Task: estimate the r²SCAN with HSE06 band edges result for Cl on O's site in dolomite CaMg(CO3)2 (R-3).
Answer: zero phonon line (hole capture at charge 0) 4.28 eV, relaxation energy (hole capture at charge 0) 2.49 eV, mean phonon energy (hole capture at charge 0) 76 meV, lower bound on the Huang Rhys factor (hole capture at charge 0) 32.6, classical barrier to nonradiative capture (hole capture at charge 0) 0.32 eV and emission peak if radiative (hole capture at charge 0) 1.79 eV